DFT results

Task: estimate the r²SCAN result for orthorhombic Ti5W (#65).
Answer: unit cell volume 204.0 Å³ and number of atoms in the cell 12

Task: estimate the r2SCAN+SOC result for monoclinic Li2CuVS3Se (#8).
Answer: unit cell volume 386.8 Å³ and number of formula units Z 2